Q: What does r²SCAN give for cubic CuRh5S8 in No. 216?
A: The density is 5.84 g/cm³.

Q: What does r²SCAN give for Li2Ca6Sc4O11 in P-3m1?
A: The density is 3.39 g/cm³, the energy above competing phases is 82 meV/atom, the cohesive energy is 5.75 eV/atom and the states at Fermi level is 0.20 per eV per atom.

Q: What does r2SCAN+rVV10 give for Ir4Ge3Sb6Se3 in R-3?
A: The density is 8.91 g/cm³, the energy above competing phases is 54 meV/atom and the cohesive energy is 4.61 eV/atom.

Task: estimate the r2SCAN+rVV10 result for amorphous Si-Y-O (cation ratio Si:Y = 67:33) (remark: a learned potential made the glass).
Answer: density 3.386 g/cm³, Young's modulus 84.445 GPa, mean coordination of the cations 4.792, mean bond length 1.929 Å and formation energy -3.255 eV/atom

Task: estimate the r²SCAN result for Ba2SrTeO6 in C2/m.
Answer: density 6.12 g/cm³, energy above competing phases -45 meV/atom and cohesive energy 5.08 eV/atom

Q: What does r²SCAN give for tetragonal Co3Rh5 in No. 115?
A: The density is 10.71 g/cm³, the energy above competing phases is 235 meV/atom, the cohesive energy is 4.96 eV/atom and the states at Fermi level is 1.00 per eV per atom.

Task: estimate the GGA-PBEsol result for rhombohedral MgGeH6 in No. 148.
Answer: density 2.458 g/cm³, mean distance to the nearest neighbour 1.719 Å, lattice constant a 4.429 Å, lattice constant c 12.29 Å and mean distance from the Mg site to its 6 nearest neighbours 1.933 Å

Q: What does r²SCAN give for orthorhombic K4BaTa6Si4O26 in No. 38?
A: The density is 5.71 g/cm³, the energy above competing phases is 5 meV/atom and the cohesive energy is 6.61 eV/atom.